DFT results

Calculations on Ge2LaMgPd (I-4m2) with DFT (r2SCAN) yield an electrical resistivity at 300 K of 20.0 μΩ-cm. Calculations on Sn2Y3Zn3 (Cmcm) with DFT (r2SCAN) yield a DOS(EF) (with SOC) of 0.43 per eV per atom. Calculations on NbTaZn (Cmmm) with DFT (r2SCAN) yield a nearest-neighbour Ta–Zn distance of 2.75 Å, a nearest-neighbour Nb–Zn distance of 2.81 Å and a Ta–Ta nearest-neighbor distance of 2.81 Å. With DFT (r2SCAN), we obtain for YMg3Pd12 (P4/mmm) a colour parameter L* of 78, a redness (a*) of 1, a color parameter b* of -4 and a CIELAB chroma C* of 4.